DFT results

## NiCo5S8 in F-43m, at 300 K
r2SCAN results
median phonon mean free path for heat conduction: 85 nm
thermal-conductivity-weighted median phonon group velocity: 3.2 km/s
κ-weighted median phonon relaxation time: 23 ps

## Re2RuZn2P3 in Cm
r²SCAN+rVV10 results
density: 10.08 g cm⁻³
decomposition energy (negative if stable): 86 meV/atom
E_coh: 4.90 eV per atom
total density of states (TDOS) at EF: 0.26 per eV per atom

## Hf3TiC2Sb2 in P3m1
r2SCAN results
ħω_p (intraband, unscreened): 4.80 eV
smallest eigenvalue of the unscreened plasma frequency tensor: 3.58 eV
lowest volume plasmon energy Ep: 19.34 eV
plasmonic FOM (−Re ε/Im ε) at 633 nm: 0.31
solar-weighted absorptance of an optically thick sample: 43 %
VLT (10 nm film): 30 %

## cesium plutonyl chloride (Cs2PuO2Cl4) in C2/m
r²SCAN+rVV10 results
calculated direct gap Eg^dir: 1.40 eV
calculated band gap with SOC: 1.23 eV

## barium nitride hydride (Ba2NH) in R-3m, Sr_Ba defect
r²SCAN with HSE06 band edges results
ZPL (e⁻ capture at q = +4): 1.43 eV
lattice reorganization energy λ (e⁻ capture, initial q = +4): 1.08 eV

## aluminum phosphate (AlPO4) in I-4
diffusion Monte Carlo on cohesion (with LDA's fixed nodes) results
atomisation energy per atom calculated with diffusion QMC: 5.91 eV per atom

## YLu2TaO7 in Cmcm
SevenNet-l3i5 (machine-learned potential) results
formation energy: -3.45 eV per atom

## Hf4GaPb in I422, on the lattice of Hf4AlPb
MACE-MPA-0 (machine-learned potential) results
lowest optical-branch frequency at the BZ center (negative for an imaginary mode): 36.06 cm^-1

## SrAg2InSe4 in I-42m
r²SCAN+rVV10 results
absorptive part of the interband relative permittivity at 0.5 eV: 0.57
absorptive part of the interband relative permittivity at 0.75 eV: 1.7
absorptive part of the interband relative permittivity at 1 eV: 1.1
absorptive part of the interband relative permittivity at 1.25 eV: 1.3
absorptive part of the interband relative permittivity at 1.5 eV: 1.2
absorptive part of the interband relative permittivity at 2 eV: 2.0

## Nb4Sn in Cmmm
r2SCAN results
r2SCAN logarithmically averaged phonon energy ħω_log: 12.7 meV
London magnetic penetration depth of the defect-free crystal from r2SCAN: 106 nm
clean-limit coherence length: 11 nm
Fermi-surface variation of the superconducting energy gap Δ calculated with r2SCAN: 58 %
λ⟨ω²⟩ (r2SCAN): 304 meV²

## Sc3CoAl3Sn2 in P31m, Cd substituting for Al, 1 in 9
PET-MAD-S 1.6 (machine-learned potential) results
energy of substitution: 0.78 eV

## Ba2YBiO6 in C2/m
r2SCAN results
density: 6.99 g cm⁻³
decomposition energy (negative if stable): -92 meV/atom
E_coh: 5.41 eV per atom